Calculations on a neutral Mn vacancy defect in MnCo$_8$ in I4/mmm, no. 139 with DFT (r2SCAN) yield a total magnetic moment difference (cell with one vacancy minus perfect cell) of -3.17 μB.
Calculations on RhPdCu in P4/nmm, no. 129 with DFT (r2SCAN) yield a formation enthalpy of -0.01 eV/atom.
With DFT (r2SCAN), we obtain for YNi4Pd in F-43m a cell volume per atom of 13.6 Å^3/atom.
Calculations on Sr$_2$CuSi$_2$O$_7$ in P-42$_1$m, no. 113 with DFT (r2SCAN) yield an energy above hull (E$_{hull}$) of 37 meV per atom, an E$_{coh}$ of 5.88 eV/atom and a mass density of 4.05 g/cm3.
With r2SCAN+U, we obtain for Mn$_3$Cr$_2$Nb(PO$_4$)$_6$ in P1, no. 1 a logarithmic volume derivative of the magnetic moment of 0.18 and a bulk modulus B of 116 GPa.
Calculations on the junction between β-(Al$_x$Ga$_{1-x}$)$_2$O$_3$ (x = 0.375) and β-Al$_{0.25}$In$_{0.25}$Ga$_{1.5}$O$_3$, coherently strained to (−201)-oriented β-Ga$_2$O$_3$ with a dielectric-dependent hybrid with spin–orbit coupling (remark: this method failed a lab check: barrier for holes) yield a band offset VBM(first layer) − VBM(second layer) of -0.223 eV.
Calculations on Sr$_2$Rh$_3$AuBi$_4$ in P-4m2, no. 115 with r2SCAN+rVV10 yield a volume-specific absorption cross-section σ$_{abs}$/V of a small sphere in H₂O (400–700 nm) of 25 μm²/μm³ and a volume-specific absorption cross-section σ$_{abs}$/V of a small sphere in H₂O (700–1350 nm) of 7.2 μm²/μm³.
With DFT (r2SCAN), we obtain for Ta$_9$NbO$_{25}$ in I-4, no. 82 an average Bader charge of Ta of 3.06 e, an average Bader charge of Nb of 2.78 e and an average Bader charge of O of -1.21 e.